Calculated properties

Crystal	Symmetry	Case	Functional	γ [mJ/(mol K²)]
BaCu3O4	Cmmm	-1.5% uniaxial strain along [100]	PBEsol+DMFT	22.152
HfTiSe2Te2	P3m1	+1% biaxial strain in the (0001) plane	PBEsol+DMFT	3.942
NiInSn	I4/mmm	-	PBEsol+DMFT	3.165
IrCo₄Ni	C2	-	PBEsol+DMFT	61.44
ordered RuCo₄In₂.₅Ga₀.₅	I4/mmm	-	PBEsol+DMFT	79.016
Ir₄Co	I4/m	(110) surface plane, d_slab = 12.6 Å	PBEsol+DMFT	23.450
Ir₂NiPt₂	R3̄m	-	PBEsol+DMFT	17.790
Ta₅Ru	C2/m	-	PBEsol+DMFT	10.116
MoRu₅	Cmmm	-	PBEsol+DMFT	18.462
Co2LiGe	Fm-3m	-	PBEsol+DMFT	5.696
NiCu3Al2	C2/m	-	PBEsol+DMFT	10.008
RuCoO3	R-3	-	PBEsol+DMFT	22.770